We ran r²SCAN on Ti3O (P-31c, #163) and found that its bulk modulus is 166 GPa. We ran PET-OMAD-S+D3(BJ) (machine-learned potential) on Ga2Te5 (C2/m) and found that its bulk modulus is 34 GPa. When Sr3Ir2Sn4 (C2/m, #12) is calculated with r²SCAN, the bulk modulus is 56 GPa. We ran r²SCAN on Zr5Sn3S (P63/mcm, #193) and found that its bulk modulus is 121 GPa. We ran r²SCAN+U on MgFe2PdO6 (R3, #146) and found that its bulk modulus is 200 GPa. When EuIr2 (Fd-3m) is calculated with r²SCAN, the bulk modulus is 183 GPa. We ran PET-OMAD-S (machine-learned potential) on ZrTi2Ag (P4/mmm, #123) and found that its bulk modulus is 99 GPa. When Na17Ba14CaN6 (P-1, #2) is calculated with r²SCAN, the bulk modulus is 9 GPa. We ran r²SCAN on SrPdZn2In (Imm2) and found that its bulk modulus is 61 GPa. When SnGe2As4 (P-42m, #111) is calculated with r²SCAN+rVV10, the bulk modulus is 53 GPa. When Li6AsBi (P-6m2) is calculated with LDA, the bulk modulus is 33 GPa. We ran r²SCAN on MnPd9Al2 (P4/mmm, #123) and found that its bulk modulus is 175 GPa.